r2SCAN+rVV10 gives Cs3Dy3ZrS8 (space group R-3m) (remark: 4f levels left out) an energy above hull of 4 meV/atom and a density of 4.65 g/cm³. DFT (r2SCAN) predicts that Ba4Cu3TiO9 (space group Pm-3n) has an energy above hull of 23 meV/atom, a cohesive energy of 5.24 eV/atom and a density of 6.33 g/cm³. DFT (r2SCAN) predicts that Li4Sn3S8 (space group R-3m) has an energy above hull of 13 meV/atom, a cohesive energy of 3.58 eV/atom, a density of 3.49 g/cm³ and a formation energy with spin-orbit coupling of -0.924 eV/atom. r2SCAN+rVV10 gives rock-salt PbTe (space group Fm-3m) an energy above hull of 0.0 meV/atom, a cohesive energy of 3.29 eV/atom, a density of 8.13 g/cm³ and a formation energy with spin-orbit coupling of -0.394 eV/atom. In experiments on PbTe (Fm-3m), the cohesive energy is 465 kJ/mol (heats of formation), the density is 8219 kg/m³ (cubic, 300 K) and the formation enthalpy is -68.6 kJ/mol (cubic, 298 K). r2SCAN+rVV10 gives Cs2HgS2 (space group Pbam) an energy above hull of 0.0 meV/atom, a cohesive energy of 2.74 eV/atom, a density of 4.86 g/cm³ and a formation energy with spin-orbit coupling of -1.060 eV/atom. DFT (r2SCAN) predicts that Cs2LiVO4 (space group Cmc21) has an energy above hull of 0.0 meV/atom, a cohesive energy of 4.82 eV/atom and a density of 4.25 g/cm³. r2SCAN+rVV10 predicts that As2Se3 (space group Pnma) has an energy above hull of 34 meV/atom, a cohesive energy of 2.95 eV/atom and a density of 5.15 g/cm³. When As2Se3 (amorphous) is measured, the density is 4.62 g/cm³ (290 K). When As2Se3 (phase not stated) is measured, the cohesive energy is 2.93 eV per atom (heats of formation). DFT (r2SCAN) gives AgMg(SO4)2 (space group P21/c) an energy above hull of 0.0 meV/atom, a cohesive energy of 4.35 eV/atom and a density of 3.59 g/cm³. r2SCAN+rVV10 predicts that C12H9BrCl2N2O4 (space group P-1) has an energy above hull of 327 meV/atom, a cohesive energy of 4.88 eV/atom and a density of 1.87 g/cm³. DFT (r2SCAN) predicts that Sc4N2Te3 (space group Pnma) has an energy above hull of 113 meV/atom, a cohesive energy of 5.27 eV/atom, a density of 4.81 g/cm³ and a formation energy with spin-orbit coupling of -1.652 eV/atom. DFT (r2SCAN) gives Pb(SCN)Cl (space group Pnma) an energy above hull of 174 meV/atom, a cohesive energy of 4.28 eV/atom, a density of 4.74 g/cm³ and a formation energy with spin-orbit coupling of -0.317 eV/atom. DFT (r2SCAN) predicts that LiVRuSi (space group F-43m) has an energy above hull of 9 meV/atom, a cohesive energy of 4.84 eV/atom and a density of 6.30 g/cm³.